Crystal, Space group, Theory, Y 4d PDOS at E_F (states/eV/Y atom), Ag 4d PDOS at E_F (states/eV/Ag atom), Al 3p PDOS at E_F (states/eV/Al atom)
Y6Ag5Al, Cmmm, DFT (r2SCAN), 0.77, 0.052, 0.55